Simulation summary

Task: estimate the HSE06 + SOC result for hole-type charge carriers in SrCuP in P6$_3$/mmc.
Answer: highest power factor over relaxation time (300 K) 5.5 ×10¹⁰ W/(m K² s), highest power factor over relaxation time (600 K) 15 ×10¹⁰ W/(m K² s) and highest power factor over relaxation time (900 K) 27 ×10¹⁰ W/(m K² s)

Task: estimate the DFT-r2SCAN result for the (110) surface of AcGaO3 in Pm-3m (remark: may be polar).
Answer: surface energy 3.6 J/m2

Q: What does DFT-r2SCAN give for CaIn$_2$O$_4$ in Fd$\bar{3}$m?
A: The electron Frohlich coupling is 1.29, the electron polaron binding is 90 meV, the electron polaron mass is 0.40 m_e and the mean longitudinal polar phonon is 69 meV.

Task: estimate the DFT-HSE06 result for Ba$_2$EuPoO$_6$ in C2/m.
Answer: computed band gap 0.2 eV

Q: What does PET-OMat-S (machine-learned potential) give for Ti2Ru3Ga in P4/mmm?
A: The elastic constant C44 is 82.05 GPa, the Poisson's ratio (Hill average) is 0.291, the longitudinal speed of sound in a polycrystal is 6.056 km/s, the transverse speed of sound in a polycrystal is 3.286 km/s and the elastic Debye temperature is 448.9 K.

Task: estimate the r²SCAN+rVV10 result for Rb$_4$TlBr$_5$ in I4/m.
Answer: bulk modulus 17 GPa

Task: estimate the DFT-PBEsol result for Ta$_6$FeAlGa in P$\bar{6}$ (-0.5% axial strain in the [0001] direction).
Answer: volume 16 Å³/atom

Task: estimate the r²SCAN and PBEsol+U result for Mg$_2$RuO$_4$ in P4$_1$22.
Answer: strongest infrared line 424 cm-1, strongest infrared line's intensity 1883 km/mol, total infrared intensity 9899 km/mol and highest polar longitudinal frequency 919 cm-1